DFT results

crystal & symmetry & functional & result \\
\hline
Ca$_{2}$Zn & I4/mmm, No. 139 & r2SCAN & volume of the unit cell (Z = 2) 181.0 Å³ \\
AlSeF & P$\bar{6}$m2, No. 187 & r2SCAN+rVV10 & volume of the unit cell (3 atoms) 55.98 Å³ \\
zirconium dioxide (ZrO$_{2}$) & P3$_{1}$21, No. 152 & PBEsol & volume of the unit cell (9 atoms) 225.0 Å³ \\
Fe3Al & Fm-3m & HSE06 & volume of the unit cell 205.2 Å³; number of formula units Z 4 \\
ordered Zn$_{0.25}$Hg$_{0.75}$S & R3m, No. 160 & LDA & volume of the unit cell (hexagonal axes, 24 atoms) 555.8 Å³ \\
Pd$_{3}$Cu & P4/mmm, No. 123 & HSE06 & volume of the unit cell (Z = 1) 57.07 Å³; volume per atom 14.27 Å³ \\
Zr$_{4}$N$_{5}$H & Cm, No. 8 & PBEsol & volume of the unit cell (20 atoms) 233.0 Å³ \\
Cu$_{2}$SiO$_{5}$ & P$\bar{1}$, No. 2 & r2SCAN & volume of the unit cell (64 atoms) 825.0 Å³; volume per atom 12.89 Å³ \\
LaZnGe & Cmcm, No. 63 & PET-OMAD-S (machine-learned potential) & volume of the unit cell (Z = 4) 268.7 Å³ \\
Mg3CuO4 & R-3m & r2SCAN & volume of the unit cell (hexagonal axes, 48 atoms) 445.6 Å³ \\
HfTaS3Se & P3m1 & r2SCAN+rVV10 & volume of the unit cell (Z = 1) 129.2 Å³; volume per atom 21.54 Å³ \\
SrMgI$_{4}$ & P2/m, No. 10 & r2SCAN+rVV10 & volume of the unit cell (6 atoms) 238.0 Å³ \\
nickel germanide (NiGe) & Pm$\bar{3}$m, No. 221 & PBEsol & volume of the unit cell 25.12 Å³; number of formula units Z 1 \\
Sr$_{4}$Cu$_{2}$O$_{7}$ & C2/m, No. 12 & r2SCAN & volume of the unit cell 422.2 Å³; number of atoms in the cell 26 \\
LuBi$_{7}$Sb$_{8}$O$_{32}$ & C2, No. 5 & r2SCAN & volume of the unit cell 1248 Å³; number of formula units Z 2 \\
Ni$_{2}$HfRe$_{3}$O$_{12}$ & Cmmm, No. 65 & r2SCAN & volume of the unit cell 396.4 Å³; number of formula units Z 2; volume per atom 11.01 Å³ \\
CaH$_{4}$O$_{2}$Br$_{2}$ & C2/m, No. 12 & AM05 & volume of the unit cell 344.3 Å³; number of atoms in the cell 18 \\
FeB-type titanium monosilicide & - & PBE & volume of the unit cell (8 atoms) 119.4 Å³ \\
Ca$_{3}$InO & Pm$\bar{3}$m, No. 221 & r2SCAN & volume of the unit cell 114.8 Å³; number of formula units Z 1; volume per atom 22.96 Å³ \\
Pt$_{2}$Al & Fm$\bar{3}$m, No. 225 & HISS & volume of the unit cell (Z = 4) 189.9 Å³; volume per atom 15.83 Å³ \\
ordered Rb$_{0.5}$Cs$_{0.25}$K$_{0.25}$AgS & C2/m, No. 12 & PET-OMat-S (machine-learned potential) & volume of the unit cell 678.7 Å³; number of atoms in the cell 24 \\
MgZn$_{3}$Se$_{2}$Te$_{2}$ & Cmmm, No. 65 & MACE-MPA-0 (machine-learned potential) & volume of the unit cell 356.0 Å³; number of formula units Z 2 \\
α-aluminum & - & r2SCAN & volume of the unit cell (4 atoms) 63.64 Å³ \\
BaC2 & C2/c & HSE06 & volume of the unit cell (Z = 4) 279.3 Å³ \\
CaAlSnGe$_{2}$ & Cm, No. 8 & PBEsol & volume of the unit cell 234.6 Å³; number of formula units Z 2; volume per atom 23.46 Å³ \\
GeSiO4 & Cmmm & LDA & volume of the unit cell (12 atoms) 101.8 Å³; volume per atom 8.487 Å³ \\
bismuth tantalate (BiTaO$_{4}$) & I4$_{1}$/a, No. 88 & PBEsol & volume of the unit cell (24 atoms) 316.8 Å³; volume per atom 13.20 Å³ \\
MgRu$_{2}$P & Cmcm, No. 63 & r2SCAN & volume of the unit cell (16 atoms) 228.3 Å³; volume per atom 14.27 Å³ \\
Ca$_{2}$Os$_{3}$B$_{5}$ & C2, No. 5 & r2SCAN & volume of the unit cell 279.4 Å³; number of atoms in the cell 20 \\
lithium aluminium hydride (LiAlH$_{4}$) & Pnc2, No. 30 & r2SCAN & volume of the unit cell (12 atoms) 100.4 Å³ \\
CaMgScAg$_{3}$ & I4/mmm, No. 139 & GAM & volume of the unit cell (24 atoms) 545.3 Å³ \\
Ga$_{9}$Sb$_{7}$H$_{2}$Te$_{2}$ & Amm2, No. 38 & r2SCAN+D4 & volume of the unit cell 1097 Å³; number of atoms in the cell 40; volume per atom 27.43 Å³ \\